Calculated properties

monoclinic Ca4SrO5 (C2/m) | r2SCAN meta-GGA | energy above the hull (EAH): 20 meV/atom | crystal binding energy relative to isolated atoms: 5.58 eV atom⁻¹ | calculated density: 3.77 g/cm^3